## terbium platinum germanide (TbPt₂Ge₂) (P4/nmm)
r2SCAN results
orbital-resolved DOS at E_F for Tb 5d (eV⁻¹ per Tb atom): 0.72
orbital-resolved DOS at E_F for Pt 5d (eV⁻¹ per Pt atom): 0.37
orbital-resolved DOS at E_F for Ge 4s (eV⁻¹ per Ge atom): 0.084
orbital-resolved DOS at E_F for Ge 4p (eV⁻¹ per Ge atom): 0.34

## half-Heusler HoNiBi, temperature: 600 K
r2SCAN results
median heat-carrier MFP: 17 nm
thermal-conductivity-weighted median phonon group velocity: 2.1 km/s
median heat-carrier lifetime: 7.7 ps

## TmIr3B2 (P6/mmm), electrons
r2SCAN+SOC results
remark: The undoped crystal's own electrons and holes change the coefficient by 10 μV/K or more up to 10²¹ per cm³ at 300 K, up to 10²¹ at 600 K and up to 10²¹ at 900 K, and the second set's often at heavier doping and lower temperature too. Those values hang on the overlap, and on giving electrons and holes the same relaxation time. r2SCAN can close a real gap. In the DFT code and without spin-orbit coupling, HSE06 gives these bands no gap
thermoelectric power (TEP) at 600 K with doping of 1e+18 per cubic centimetre: -21 uV/K
thermoelectric power (TEP) at 600 K with doping of 1e+19 per cubic centimetre: -21 uV/K
thermoelectric power (TEP) at 600 K with doping of 1e+20 per cubic centimetre: -21 uV/K
thermoelectric power (TEP) at 600 K with doping of 1e+21 per cubic centimetre: -21 uV/K

## La₂MgN₂Cl₂ (I4/mmm)
r2SCAN results
energy above hull (E_hull): 45 meV per atom
E_coh: 5.03 eV/atom
density: 5.10 g cm⁻³

## C29H33BNO2P (P1)
r2SCAN+rVV10 results
G: 3.4 GPa
E: 9.3 GPa
Poisson coefficient: 0.36
density: 1.26 g cm⁻³
bulk modulus (K): 10.8 GPa
A_U: 3.3

## cerium aluminum vanadium oxide (Ce₂AlVO₆) (P2₁/c)
r2SCAN+U results
density: 6.61 g cm⁻³
energy above the lowest-energy combination of other phases: 12 meV per atom

## Nb₅W₅Mo₂ intermetallic (C2/m)
r2SCAN results
orbital-resolved DOS at E_F for Nb 4d (eV⁻¹ per Nb atom): 0.45
orbital-resolved DOS at E_F for W 5d (eV⁻¹ per W atom): 0.34
orbital-resolved DOS at E_F for Mo 4d (eV⁻¹ per Mo atom): 0.36

## La₂NiRh₄Sn₃ intermetallic (P-4m2)
r2SCAN results
electric field gradient (EFG) V_zz at lanthanum nuclei: 2.78 ×10²¹ V/m²
asymmetry parameter of the electric field gradient at La: 0.19
La quadrupolar coupling constant C_Q (absolute value): 13.9 MHz
highest-frequency La NQR line: 2.96 MHz
electric field gradient (EFG) V_zz at nickel nuclei: -0.08 ×10²¹ V/m²
asymmetry parameter of the electric field gradient at Ni: 0.00